DFT results

formula & space group & method & mean Bader charge (Pd) [e] & mean Bader charge (Cu) [e] & mean Bader charge (Ag) [e] \\
\hline
Pd2CuAg & R3m & DFT (r2SCAN) & -0.18 & 0.25 & 0.11 \\